First-principles data

r2SCAN+rVV10 run on ordered In0.5Al0.5Te [I-42d] finished: unit-cell volume = 525.8 Å³, number of atoms in the cell = 16
r²SCAN run on CuScSi [P-6m2] finished: unit cell volume = 187.0 Å³, number of atoms in the cell = 12